Formula	System	Functional	Remark	M_tot (q = +4) [μ_B]
β-Ga2O3	aluminum–carbon complex (Al_Ga–C_O)	HSE06 hybrid DFT	Al_Ga–C_O(+4) has rearranged away from the named sites	0